Computed values

compound  space group  method  remark  total spin moment per formula unit [μB]
AgAl(SO4)2  C2/m  r2SCAN meta-GGA  -  0.00
AgGaVO4  Imma  r2SCAN meta-GGA  -  0.00
Th3Ge5  P-62m  r2SCAN meta-GGA  -  0.00
YbCoB5O10  P21/c  r2SCAN+U  -  0.00
MgMnGe  P4/nmm  DFT (PBE)  other calculations of this phase find no net moment  2.06
2H-VTe2  -  SCAN  other calculations of this phase find no net moment  1.00
MgVMo3N6  P-31m  r2SCAN meta-GGA  the magnetic order is undecided  0.00
Ca2MnSbO6  C2/m  AK13  not the ground state  4.0
Ti2Ga3Al  Cmmm  r2SCAN meta-GGA  -  0.00
SmMn7O12  Im-3  r2SCAN meta-GGA  4f moments left out  28.0
FeTaO4  C2/m  r2SCAN+U  -  0.00
Ca6Au5P7  P-62m  r2SCAN meta-GGA  -  0.00